ordered CdS0.5Te0.5 (R3m); PBE; cell volume V (hexagonal axes): 371.4 Å³; number of atoms in the cell: 12